Calculated properties

Compound; Symmetry; Theory; Remark; Formation energy [eV/atom]
TiCoIrAg; P4222, No. 93; PET-OMat-S (machine-learned potential); -; -0.13
TiNiP; P63/mmc, No. 194; HSE06 hybrid DFT; -; -1.02
NaSn2Se3; C2/m; r²SCAN+rVV10; -; -0.68
SnGeSc2S5; R3m, No. 160; DFT-LDA; doubtful: it includes the strain energy of another functional's geometry; -1.23